Computed values

Crystal; Symmetry; Theory; Result
Ir3Ni3Ge2Si; P-62m; SG4; unit cell volume (Z = 1) 113.7 Å³
CsNa3; P4/mmm; PBE+D3(BJ); "unit cell volume 201.8 Å³; number of atoms in the cell 4"